DFT results

Crystal; Space group; System; Theory; Remark; Result
Ruddlesden-Popper Ba2ZrO4; I4/mmm; interstitial Ba; r2SCAN with HSE06 band edges; further charges may be stable; "number of singly occupied orbitals in the +2 charge state 0.00; number of singly occupied orbitals in the +1 charge state 1"
Sr4Zr3TiO12; P-1; Al substitutional on Ti (Al(Ti)); r2SCAN with HSE06 band edges; further charges may be stable; "number of singly occupied orbitals in the +1 charge state 0.00; number of singly occupied orbitals in the 0 charge state 1; number of singly occupied orbitals in the -1 charge state 0.00"
TlAlGeS3; P21/m; Si on Al's site; r2SCAN with HSE06 band edges; -; "number of singly occupied orbitals in the +1 charge state 0.00; number of singly occupied orbitals in the 0 charge state 1; number of singly occupied orbitals in the -1 charge state 0.00"
Cu2Ga2Se3S; C2; Cu on the Ga site (Cu(Ga)); r2SCAN with HSE06 band edges; further charges may be stable; "number of singly occupied orbitals in the 0 charge state 2; number of singly occupied orbitals in the -2 charge state 0.00"
PtS2; R-3m; Pt vacancy; r2SCAN+rVV10 with HSE06 band edges; -; "number of singly occupied orbitals in the +1 charge state 1; number of singly occupied orbitals in the 0 charge state 0.00; number of singly occupied orbitals in the -1 charge state 1; number of singly occupied orbitals in the -2 charge state 0.00"
defect chalcopyrite ZnGa2Se4; I-4; Si on Ga's site, site 2c at 0 0.5 0.25; r2SCAN with HSE06 band edges; -; "number of singly occupied orbitals in the +1 charge state 0.00; number of singly occupied orbitals in the 0 charge state 1; number of singly occupied orbitals in the -1 charge state 0.00"
C6H3N2SBr; P-1; Br vacancy; r2SCAN+rVV10 with HSE06 band edges; further charges may be stable; number of singly occupied orbitals in the 0 charge state 1
Ba2MgB6O12; R-3; vacant B site (Va(B)); r2SCAN with HSE06 band edges; -; "number of singly occupied orbitals in the +1 charge state 0.00; number of singly occupied orbitals in the 0 charge state 1; number of singly occupied orbitals in the -1 charge state 0.00; number of singly occupied orbitals in the -2 charge state 1; number of singly occupied orbitals in the -3 charge state 0.00"